Simulation summary

At the HSE06 hybrid DFT level, the N(O)-Ti(Zr) associate in baddeleyite (ZrO₂) shows an E_bind for EF = Ev + Eg/2 (positive if bound) of 0.11 eV, an E_bind for n-type limit, EF = Ec (positive if bound) of -0.37 eV and an E_bind for neutral pair from neutral constituents (positive if bound) of 0.31 eV.

According to HSE06 hybrid DFT, the Sr(Hf)-Ti(Hf) associate in monoclinic HfO₂ has an E_bind for Sr(Hf)′′ + Ti(Hf)× → (Sr(Hf)-Ti(Hf))′′ (positive if bound) of 0.49 eV and an E_bind for Sr(Hf)′′ + Ti(Hf)′ → (Sr(Hf)-Ti(Hf))′′′ (positive if bound) of -0.20 eV.

At the r2SCAN meta-GGA level, the Ga(Cd)-V(Cd) associate in zinc-blende CdTe shows an E_bind for Ga(Cd)• + V(Cd)× → (Ga(Cd)-V(Cd))• (positive if bound) of 0.20 eV and an E_bind for Ga(Cd)• + V(Cd)′′ → (Ga(Cd)-V(Cd))′ (positive if bound) of 0.63 eV.

According to PBE0, Al on Hf's site next to Si on Hf's site in HfZrO4 (space group Pc) (an ordered alloy) (remark: the host may rearrange around Al_Hf–Si_Hf(+1)) has an E_bind for Al(Hf)× + Si(Hf)• → (Al(Hf)-Si(Hf))• (positive if bound) of 0.49 eV.